{"compound": "hexagonal TaMo₂CN₂", "space_group": "P6̄m2", "method": "r²SCAN", "unit cell volume (6 atoms) [Å³]": 62.31}